Al3RhSc2 (space group P63/mmc) / DFT (r2SCAN) / average on-site plus induced spin moment μ_s per Sc: 0.16 μB
Mg4Y5Zn (space group P4/mmm) / DFT (r2SCAN) / magnetization M: 0.05 μ_B/atom